First-principles data

We ran r²SCAN on ScMgZn3 in Cmcm (remark: metallic, and in good metals electrons carry most of the heat) and found that its B/G is 1.63, its longitudinal sound velocity is 5.10 km/s, its shear wave velocity is 2.96 km/s, its average sound speed v$_{avg}$ is 3.28 km/s, its θ$_{D}$ is 378 K and its κ$_{L}$,min is 0.91 W/mK.

We ran r²SCAN on Al$_{5}$RhSc in P4/mmm (remark: metallic, and in good metals electrons carry most of the heat) and found that its B/G is 1.51, its longitudinal sound velocity is 7.21 km/s, its shear wave velocity is 4.28 km/s, its average sound speed v$_{avg}$ is 4.74 km/s, its θ$_{D}$ is 550 K and its κ$_{L}$,min is 1.3 W/mK.

When Hf2MnAl in P4/mmm is calculated with r²SCAN (remark: metallic, and in good metals electrons carry most of the heat), the B/G is 1.89, the longitudinal sound velocity is 4.80 km/s, the shear wave velocity is 2.67 km/s, the average sound speed v$_{avg}$ is 2.98 km/s, the θ$_{D}$ is 344 K and the κ$_{L}$,min is 0.85 W/mK.

When TeSe5 in C2 is calculated with r2SCAN+rVV10, the B/G is 1.76, the longitudinal sound velocity is 2.70 km/s, the shear wave velocity is 1.53 km/s, the average sound speed v$_{avg}$ is 1.71 km/s, the θ$_{D}$ is 167 K and the κ$_{L}$,min is 0.35 W/mK.